## CsBa2Cr2H11 in I4/mmm
r2SCAN with spin–orbit coupling results
m_orb(Cr) for M ∥ c: -0.023 μ_B